First-principles data

## MgYAlSn2 in P3m1
r2SCAN results
density: 4.789 g/cm³
mean distance to the closest neighbouring atom: 2.858 angstrom
a-axis lattice constant: 4.549 angstrom
c-axis length: 7.306 angstrom
average Sn-site bond length (7 nearest neighbors): 2.958 angstrom

## tetragonal Cu2Hf3Os in P4/mmm, tetragonal
r2SCAN results
density: 13.99 g/cm³
atomization energy per atom: 6.16 eV/atom
Fermi-level density of states: 0.597 per eV per atom

## RbFeTi3O8 in Cm
r2SCAN+U results
density: 4.41 g/cm³
decomposition energy (negative if stable): 14 meV per atom

## rhombohedral ordered Zn0.75Hg0.25S0.5Se0.5 in R3m, rhombohedral
r2SCAN results
density: 5.652 g/cm³
mean distance to the closest neighbouring atom: 2.415 angstrom
a-axis lattice constant: 3.996 angstrom
c-axis length: 39.44 angstrom
average Zn-site bond length (4 nearest neighbors): 2.428 angstrom

## AlVO4 in Cmcm
r2SCAN+U results
density: 3.65 g/cm³

## non-crystalline In0.1As0.27Se0.63
r2SCAN+rVV10 results
remark: a learned potential made the glass
density: 4.696 g/cm³
modulus of elasticity in tension: 17.693 GPa
average coordination number: 2.700
mean bond length ⟨d⟩: 2.513 angstrom
formation energy: -0.153 eV/atom

## Bi2SeS2 in R-3m
r2SCAN+rVV10 results
density: 6.86 g/cm³
decomposition energy (negative if stable): 42 meV per atom
atomization energy per atom: 3.20 eV/atom

## non-crystalline Si0.53Mg0.3Al0.17O1.615
r2SCAN+rVV10 results
remark: a learned potential made the glass
density: 2.67 g/cm³